Computed values

With DFT-r2SCAN, we obtain for scandium platinum zinc silicide (Sc$_{2}$Pt$_{4}$ZnSi$_{3}$) [P$\bar{4}$m2] an energy above the convex hull of 90 meV atom⁻¹, a cohesive energy of 5.60 eV atom⁻¹, a density of states at the Fermi energy of 0.58 per eV per atom, a bare linear specific-heat coefficient γ$_{b}$ of 13.6 mJ/(mol K²), a calculated density of 10.34 g/cm3 and a formation energy per atom including spin-orbit coupling of -0.966 eV atom⁻¹.

With DFT-r2SCAN, we obtain for CrMnP [P-62m] an energy above the convex hull of 0.0 meV atom⁻¹, a cohesive energy of 3.85 eV atom⁻¹, a density of states at the Fermi energy of 0.61 per eV per atom, a bare linear specific-heat coefficient γ$_{b}$ of 4.32 mJ/(mol K²) and a calculated density of 5.83 g/cm3.

With DFT-r2SCAN, we obtain for lanthanum nickel platinum antimonide (La$_{2}$Ni$_{4}$PtSb$_{3}$) [P$\bar{4}$m2] an energy above the convex hull of 51 meV atom⁻¹, a cohesive energy of 4.70 eV atom⁻¹, a density of states at the Fermi energy of 0.69 per eV per atom, a bare linear specific-heat coefficient γ$_{b}$ of 16.2 mJ/(mol K²), a calculated density of 9.17 g/cm3 and a formation energy per atom including spin-orbit coupling of -0.714 eV atom⁻¹.

With PBEsol+DMFT, we obtain for V$_{3}$Nb$_{3}$Pt$_{2}$ intermetallic [Pmm2] a γ of 48.048 mJ/(mol K²).

Calculations on strontium nickel zinc arsenide (Sr$_{2}$NiZn$_{2}$As$_{3}$) [P6$_{3}$/mmc] with DFT-r2SCAN yield an energy above the convex hull of 42 meV atom⁻¹, a cohesive energy of 3.30 eV atom⁻¹, a density of states at the Fermi energy of 0.31 per eV per atom, a bare linear specific-heat coefficient γ$_{b}$ of 5.92 mJ/(mol K²) and a calculated density of 5.57 g/cm3.

Calculations on LaCo2As2 [I4/mmm] with DFT-r2SCAN yield an energy above the convex hull of 59 meV atom⁻¹, a cohesive energy of 4.58 eV atom⁻¹, a density of states at the Fermi energy of 0.50 per eV per atom, a bare linear specific-heat coefficient γ$_{b}$ of 5.90 mJ/(mol K²) and a calculated density of 7.83 g/cm3.

Calculations on Cs4CuAgAs2 [C2/m, monoclinic] with r2SCAN+rVV10 yield a constant-volume heat capacity (Cv, 50 K) of 130.4 J/(mol K), a constant-volume heat capacity (Cv, 100 K) of 171.2 J/(mol K), a constant-volume heat capacity (Cv, 200 K) of 191.2 J/(mol K), a constant-volume heat capacity (Cv, 298 K) of 195.2 J/(mol K), a constant-volume heat capacity (Cv, 600 K) of 198.4 J/(mol K) and a constant-volume heat capacity (Cv, 1000 K) of 199.2 J/(mol K).

Calculations on Cu9Al4 with Ag on 4 of 36 Cu sites with DFT-r2SCAN yield a ΔV/V on formation from the elements of -3.42 %, an enthalpy of formation of -0.196 eV/atom and an energy above competing phases of 0.018 eV/atom.

With r2SCAN+rVV10, we obtain for 61Al$_{2}$O$_{3}$·27La$_{2}$O$_{3}$·12Nb$_{2}$O$_{5}$ glass (remark: a learned potential made the glass) a phonon contribution to the entropy at 300 K of 2.13 k_B per atom and an E$_{ZPE}$ of 77.5 meV atom⁻¹.

Calculations on Mg$_{5}$ZnGa$_{6}$ intermetallic [Immm] with DFT-r2SCAN yield an energy above the convex hull of 70 meV atom⁻¹, a cohesive energy of 2.35 eV atom⁻¹, a density of states at the Fermi energy of 0.32 per eV per atom, a bare linear specific-heat coefficient γ$_{b}$ of 9.2 mJ/(mol K²) and a calculated density of 4.66 g/cm3.

With DFT-r2SCAN, we obtain for Sc3Mn2Ga9 [Immm] an energy above the convex hull of 13 meV atom⁻¹, a cohesive energy of 3.62 eV atom⁻¹, a density of states at the Fermi energy of 0.32 per eV per atom, a bare linear specific-heat coefficient γ$_{b}$ of 10.6 mJ/(mol K²) and a calculated density of 6.23 g/cm3.

Calculations on RhIn$_{2}$ intermetallic [Fm$\bar{3}$m] with PBEsol+DMFT yield a γ of 3.747 mJ/(mol K²).

With DFT-r2SCAN, we obtain for Y$_{3}$RuAu$_{2}$ intermetallic [P4/mmm] an energy above the convex hull of 19 meV atom⁻¹, a cohesive energy of 5.00 eV atom⁻¹, a density of states at the Fermi energy of 0.56 per eV per atom, a bare linear specific-heat coefficient γ$_{b}$ of 7.98 mJ/(mol K²), a calculated density of 9.65 g/cm3 and a formation energy per atom including spin-orbit coupling of -0.763 eV atom⁻¹.

Calculations on ScWMo4 [C2/m] with DFT-r2SCAN yield an energy above the convex hull of 41 meV atom⁻¹, a cohesive energy of 5.71 eV atom⁻¹, a density of states at the Fermi energy of 0.63 per eV per atom, a bare linear specific-heat coefficient γ$_{b}$ of 8.88 mJ/(mol K²), a calculated density of 10.42 g/cm3 and a formation energy per atom including spin-orbit coupling of 0.043 eV atom⁻¹.

With r2SCAN+rVV10, we obtain for CsSH [I4/m] a constant-volume heat capacity (Cv, 50 K) of 30.6 J/(mol K), a constant-volume heat capacity (Cv, 100 K) of 43.8 J/(mol K), a constant-volume heat capacity (Cv, 200 K) of 54.0 J/(mol K), a constant-volume heat capacity (Cv, 298 K) of 59.4 J/(mol K), a constant-volume heat capacity (Cv, 600 K) of 65.1 J/(mol K) and a constant-volume heat capacity (Cv, 1000 K) of 68.7 J/(mol K).

With DFT-r2SCAN, we obtain for silver gold oxide (AgAuO$_{2}$) [I4$_{1}$22] an energy above the convex hull of 71 meV atom⁻¹, a cohesive energy of 3.15 eV atom⁻¹, a density of states at the Fermi energy of 0.14 per eV per atom, a bare linear specific-heat coefficient γ$_{b}$ of 1.28 mJ/(mol K²), a calculated density of 9.38 g/cm3 and a formation energy per atom including spin-orbit coupling of -0.171 eV atom⁻¹.

Calculations on the (010) facet of calcium nickel phosphide (CaNi$_{2}$P$_{4}$) [Fddd] (4.6 Å film) with PBEsol+DMFT yield a γ of 6.468 mJ/(mol K²).

With PBEsol+DMFT, we obtain for HfMo2Ti2S5Se5 [Cm] a γ of 28.88 mJ/(mol K²).

With DFT-r2SCAN, we obtain for calcium gold silicide (CaAu$_{6}$Si$_{2}$) [P4/mmm] an energy above the convex hull of 2 meV atom⁻¹, a cohesive energy of 3.87 eV atom⁻¹, a density of states at the Fermi energy of 0.28 per eV per atom, a bare linear specific-heat coefficient γ$_{b}$ of 5.94 mJ/(mol K²), a calculated density of 12.85 g/cm3 and a formation energy per atom including spin-orbit coupling of -0.326 eV atom⁻¹.

With DFT-r2SCAN, we obtain for rock-salt SrO [Fm-3m] a constant-volume heat capacity (Cv, 50 K) of 9.0 J/(mol K), a constant-volume heat capacity (Cv, 100 K) of 24.6 J/(mol K), a constant-volume heat capacity (Cv, 200 K) of 39.8 J/(mol K), a constant-volume heat capacity (Cv, 298 K) of 44.8 J/(mol K), a constant-volume heat capacity (Cv, 600 K) of 48.6 J/(mol K) and a constant-volume heat capacity (Cv, 1000 K) of 49.4 J/(mol K). Experiment gives it a heat capacity of 45.41 J/(mol K) (298.15 K).

With r2SCAN+rVV10, we obtain for Zr(HPO$_{3}$)$_{2}$ [P$\bar{3}$] a 50 K vibrational entropy of 18 J/(mol K), a 100 K vibrational entropy of 52 J/(mol K), a 200 K vibrational entropy of 119 J/(mol K), a 298 K vibrational entropy of 176 J/(mol K), a 600 K vibrational entropy of 308 J/(mol K) and a 1000 K vibrational entropy of 427 J/(mol K).

With DFT-r2SCAN, we obtain for La$_{3}$Au$_{5}$Zn$_{6}$ intermetallic [Immm] an energy above the convex hull of 0.0 meV atom⁻¹, a cohesive energy of 3.32 eV atom⁻¹, a density of states at the Fermi energy of 0.46 per eV per atom, a bare linear specific-heat coefficient γ$_{b}$ of 15.3 mJ/(mol K²), a calculated density of 10.56 g/cm3 and a formation energy per atom including spin-orbit coupling of -0.643 eV atom⁻¹.

Calculations on Si$_{46}$C$_{14}$N$_{13}$H$_{27}$ glass (mass density 2.032 g cm⁻³) with r2SCAN+rVV10 (remark: a learned potential made the glass) yield a phonon contribution to the entropy at 300 K of 1.43 k_B per atom and an E$_{ZPE}$ of 130 meV atom⁻¹.

With DFT-r2SCAN, we obtain for TiAu3Al2 [P63/mmc] an energy above the convex hull of 88 meV atom⁻¹, a cohesive energy of 4.09 eV atom⁻¹, a density of states at the Fermi energy of 0.47 per eV per atom, a bare linear specific-heat coefficient γ$_{b}$ of 6.72 mJ/(mol K²), a calculated density of 11.47 g/cm3 and a formation energy per atom including spin-orbit coupling of -0.428 eV atom⁻¹.